Calculations on NaMgPtH6 (No. 216) with r2SCAN yield a unit-cell volume (Z = 4) of 318.2 Å³ and a volume per atom of 8.840 Å³.
Calculations on SiC (No. 148) with PBE yield a unit-cell volume (hexagonal axes) of 431.6 Å³ and a number of formula units Z of 18.
Calculations on Ca3Ga2O6 (I4/mmm) with HSE06 yield a unit-cell volume of 269.6 Å³ and a number of formula units Z of 2.
With PBEsol, we obtain for MgCdPt2In2 (P-4m2) a unit-cell volume (6 atoms) of 126.5 Å³ and a volume per atom of 21.08 Å³.
Calculations on HfRuSi (No. 46) with r2SCAN yield a unit-cell volume of 556.9 Å³ and a number of formula units Z of 12.
With r2SCAN, we obtain for Mg4NiGa12 (No. 229) a unit-cell volume of 585.1 Å³, a number of atoms in the cell of 34 and a volume per atom of 17.21 Å³.
With r2SCAN, we obtain for MnInSn (No. 107) a unit-cell volume of 131.8 Å³, a number of atoms in the cell of 6 and a volume per atom of 21.96 Å³.
With r2SCAN, we obtain for ZrHf2W (No. 123) a unit-cell volume of 82.45 Å³ and a number of formula units Z of 1.